DFT results

formula  symmetry  theory  plasma frequency ωp [eV]  square root of the mean-square Fermi velocity [×10⁵ m/s]  interconnect figure of merit ρλ [×10⁻¹⁶ Ω m²]  smallest intraband plasma frequency [eV]  Drude plasma energy (maximum over directions) [eV]  resistivity–mean free path product along the best axis [×10⁻¹⁶ Ω m²]
intermetallic CaMg6Ag6  Immm  r2SCAN  5.74  7.88  12.8  5.41  6.28  11.0
intermetallic Rh2Ga3  P-3m1  r2SCAN  5.97  6.06  9.06  5.41  6.23  8.10
intermetallic MgFePt2  P4/mmm  r2SCAN  2.25  3.49  38.1  2.24  2.27  38.0
magnesium zinc antimonide (Mg14ZnSb)  Amm2  r2SCAN  4.55  7.13  17.9  4.24  4.84  15.9
Mg2Ag5Sn  I4/mmm  r2SCAN  6.73  10.4  12.0  6.49  6.84  11.4
titanium gallium phosphide (Ti5Ga2P2)  Cmce  r2SCAN  2.19  1.83  21.1  1.75  2.51  16.9
chromium nickel antimonide (CrNiSb2)  P-3m1  r2SCAN  3.66  4.79  18.8  2.73  4.04  15.9
palladium gallium telluride (Pd14GaTe)  Amm2  r2SCAN  3.07  2.29  14.3  2.79  3.30  12.6